compound  space group  functional  result
Pd2Ni2La3Ge4  Immm  DFT (r2SCAN)  cell volume V (22 atoms) 447.0 Å³; volume per atom 20.32 Å³
AsSeI  P2_1/c  r2SCAN+D3  cell volume V 364.6 Å³; number of formula units Z 4; volume per atom 30.38 Å³
AlKO2  Pna2_1  hybrid DFT (HSE06)  cell volume V (16 atoms) 234.3 Å³; volume per atom 14.64 Å³
Ga3B2As4Sb  R3m  PET-OMAD-S (machine-learned potential)  cell volume V (hexagonal axes) 594.5 Å³; number of formula units Z 3; volume per atom 19.82 Å³
HfPt4  I4/m  HSEsol  cell volume V (Z = 2) 156.8 Å³
PdZnAl  F-43m  DFT (PBEsol)  cell volume V (12 atoms) 201.7 Å³
MoNbTiSi6  P2  optPBE-vdW  cell volume V 129.3 Å³; number of formula units Z 1
Nb3InO9  P2_1  r2SCAN+rVV10  cell volume V 310.4 Å³; number of atoms in the cell 26